Simulation summary

r²SCAN + SOC predicts that Cr3N2 (R-3c) has a magnetic polarization J (spin only) of 0.51 T.

r²SCAN + SOC predicts that FePt2Cu3 (Fddd, no. 70) has a magnetic polarization J (spin only) of 0.52 T.